A neutral Ta monovacancy in titanium tantalum germanide (TiTaGe) (I4/mmm, tetragonal) (supercell size: 30 atoms) was studied in DFT-r2SCAN, where its average outward breathing displacement of the defect's nearest neighbours equals -0.070 Å and its greatest distance moved by any host atom equals 0.258 Å.

Within DFT-r2SCAN, a neutral Ga monovacancy (site 3 of 4) in indium gallium aluminum antimonide (InGa4AlSb6) (Pm, monoclinic) (supercell size: 24 atoms) is found to have an average outward breathing displacement of the defect's nearest neighbours of -0.180 Å and a greatest distance moved by any host atom of 0.264 Å.

Within DFT-r2SCAN, a neutral Al vacancy (site 3 of 3) in Ni6GaAl5 (Cmmm) (36-atom cell) is found to have an average outward breathing displacement of the defect's nearest neighbours of -0.017 Å and a greatest distance moved by any host atom of 0.035 Å.

A neutral Cu monovacancy (site 1 of 2) in Cu3S2Te2V (Cmm2, orthorhombic) (supercell size: 32 atoms) was studied in DFT-r2SCAN, where its average outward breathing displacement of the defect's nearest neighbours equals -0.042 Å and its greatest distance moved by any host atom equals 0.122 Å.